First-principles data

According to PBEsol+U, triclinic AgZnVSO3 in P1 has a unit-cell volume of 113.7 Å³ and a number of atoms in the cell of 7.
According to DFT-r2SCAN, monoclinic ordered Ta0.5Nb0.5SiP in Pm (remark: doubtful: the cell's symmetry or starting geometry may have kept it from a lower structure) has a volume of the conventional unit cell of 199.5 Å³ and a number of atoms in the cell of 12.